Compound & Symmetry & Functional & Paramagnetic Curie temperature θ$_{p}$ [K] \\
\hline
C$_{11}$H$_{18}$EuI$_{2}$N$_{4}$O$_{3}$ & P-1 & r²SCAN+U & 0.80 \\
CrFeMnO$_{4}$ & P4$_{1}$22 & DFT-r2SCAN & -724 \\
K2Cr2TiS6 & C2/m & DFT-r2SCAN & 47 \\
PbRuF6 & P-1 & DFT-r2SCAN & 3.0 \\
CoO$_{8}$V$_{3}$ & P1 & r²SCAN+U & -94 \\
Cl$_{12}$Mn$_{5}$Zn & C2/m & r²SCAN+U+rVV10 & 2.5 \\
Mg$_{6}$MnN$_{5}$ & P6$_{3}$/mcm & DFT-r2SCAN & -26 \\
Rb2MnF6 & P63mc & r²SCAN+U & -0.072 \\
AgF$_{6}$NiY & P-31c & r²SCAN+U & -0.87 \\
AlCr2VO6 & R3 & r²SCAN+U & -56 \\
C4H4BrCuO4PS & P21/c & r²SCAN+rVV10 & -0.22 \\
B$_{2}$F$_{3}$Gd$_{3}$O$_{6}$ & C2/c & DFT-r2SCAN & -0.38 \\